According to DFT-r2SCAN, Cu3AgIn (space group C2/m) has a n(In 5p) per atom summed over filled states of 2.7 and an indium 5p band centre (filled states only, Fermi level at zero) of -3.71 eV. At the DFT-PBEsol level, a (100) film of intermetallic Ca$_{3}$Mg$_{2}$Al$_{7}$ (thickness t ≈ 14 Å (ordered-cell indices), Cd substitution at the outermost Al sites) shows a ⟨d$_{NN}$⟩ of 2.877 Å.